Simulation summary

[r²SCAN] RbNaY2F8 (Pmmm): energy above hull = 66 meV/atom, cohesive energy = 5.37 eV/atom, density = 4.07 g/cm³